Within r2SCAN+rVV10 shifted to the HSE06 gap, As2Na8Se [C2/m] is found to have a calculated onset above band gap of 0.29 eV, an onset of direct absorption at 10 per μm of 2.30 eV, a direct absorption at 589 nm of 8.2 per μm and an efficiency of an ideal solar cell 0.5 μm thick by direct absorption of 22.4 %.
C32H36FeN4 [P-1] was studied in r2SCAN+rVV10 shifted to the HSE06 gap, where its calculated onset above band gap equals 0.12 eV, its onset of direct absorption at 10 per μm equals 2.35 eV, its direct absorption at 589 nm equals 0.00 per μm and its efficiency of an ideal solar cell 0.5 μm thick by direct absorption equals 15.8 %.
Within r2SCAN shifted to the HSE06 gap, BLa6N3O6 [Cmcm] is found to have a calculated onset above band gap of 1.11 eV, an onset of direct absorption at 10 per μm of 4.24 eV, a direct absorption at 589 nm of 0.0068 per μm and an efficiency of an ideal solar cell 0.5 μm thick by direct absorption of 2.6 %.
Within r2SCAN+rVV10 shifted to the HSE06 gap, CeAg3Br7 [Cm] is found to have a calculated onset above band gap of 0.08 eV, an onset of direct absorption at 10 per μm of 1.50 eV, a direct absorption at 589 nm of 13 per μm and an efficiency of an ideal solar cell 0.5 μm thick by direct absorption of 30.5 %.
Within r2SCAN+rVV10 shifted to the HSE06 gap, K2Au2ThTe4 [C2/m] is found to have a calculated onset above band gap of 0.60 eV, an onset of direct absorption at 10 per μm of 2.12 eV, a direct absorption at 589 nm of 9.3 per μm and an efficiency of an ideal solar cell 0.5 μm thick by direct absorption of 16.9 %.
CsKLi4Sb2 (cesium potassium lithium antimonide) [Pmm2] was studied in r2SCAN+rVV10 shifted to the HSE06 gap, where its calculated onset above band gap equals 0.57 eV, its onset of direct absorption at 10 per μm equals 2.38 eV, its direct absorption at 589 nm equals 2.6 per μm and its efficiency of an ideal solar cell 0.5 μm thick by direct absorption equals 19.8 %.
Within r2SCAN+U shifted to the HSE06 gap, Zn2Fe3VO8 (zinc iron vanadium oxide) [C2/m] is found to have a calculated onset above band gap of 0.31 eV and an efficiency of an ideal solar cell 0.5 μm thick by direct absorption of 17.7 %.
Within r2SCAN+rVV10 shifted to the HSE06 gap, Cu2SnTe2 (copper tin telluride) [C2/c] is found to have a calculated onset above band gap of 0.23 eV, an onset of direct absorption at 10 per μm of 0.91 eV and an efficiency of an ideal solar cell 0.5 μm thick by direct absorption of 7.9 %.
NaGeVS3 [P21/m] was studied in r2SCAN+rVV10 shifted to the HSE06 gap, where its calculated onset above band gap equals 0.14 eV, its onset of direct absorption at 10 per μm equals 1.31 eV, its direct absorption at 589 nm equals 16 per μm and its efficiency of an ideal solar cell 0.5 μm thick by direct absorption equals 28.0 %.
KNaCu2Se2 [P-3m1] was studied in r2SCAN shifted to the HSE06 gap, where its calculated onset above band gap equals 0.01 eV, its onset of direct absorption at 10 per μm equals 2.29 eV, its direct absorption at 589 nm equals 7.4 per μm and its efficiency of an ideal solar cell 0.5 μm thick by direct absorption equals 32.5 %.
Within r2SCAN+rVV10 shifted to the HSE06 gap, NiSb2Se4 [C2/m] is found to have a calculated onset above band gap of 0.18 eV, an onset of direct absorption at 10 per μm of 1.69 eV, a direct absorption at 589 nm of 27 per μm and an efficiency of an ideal solar cell 0.5 μm thick by direct absorption of 29.0 %.
Within r2SCAN shifted to the HSE06 gap, KVNiAs2 (potassium vanadium nickel arsenide) [I-4m2] is found to have a calculated onset above band gap of 0.07 eV, an onset of direct absorption at 10 per μm of 1.02 eV, a direct absorption at 589 nm of 43 per μm and an efficiency of an ideal solar cell 0.5 μm thick by direct absorption of 26.7 %.
Within r2SCAN+rVV10 shifted to the HSE06 gap, BCl20Cs3Zr7 [R-3c] is found to have a calculated onset above band gap of 0.03 eV, an onset of direct absorption at 10 per μm of 2.05 eV, a direct absorption at 589 nm of 11 per μm and an efficiency of an ideal solar cell 0.5 μm thick by direct absorption of 15.7 %.
Within r2SCAN+rVV10 shifted to the HSE06 gap, RbYHgTe3 (rubidium yttrium mercury telluride) [Cmcm] is found to have a calculated onset above band gap of 0.21 eV, an onset of direct absorption at 10 per μm of 2.79 eV, a direct absorption at 589 nm of 4.2 per μm and an efficiency of an ideal solar cell 0.5 μm thick by direct absorption of 24.2 %.
PuIrH3 (plutonium iridium hydride) [P-1] was studied in r2SCAN shifted to the HSE06 gap, where its calculated onset above band gap equals 0.25 eV, its onset of direct absorption at 10 per μm equals 1.03 eV, its direct absorption at 589 nm equals 42 per μm and its efficiency of an ideal solar cell 0.5 μm thick by direct absorption equals 14.9 %.
CoPaI6 (cobalt protactinium iodide) [P-31m] was studied in r2SCAN+U+rVV10 shifted to the HSE06 gap, where its calculated onset above band gap equals 0.04 eV, its onset of direct absorption at 10 per μm equals 1.66 eV and its efficiency of an ideal solar cell 0.5 μm thick by direct absorption equals 27.2 %.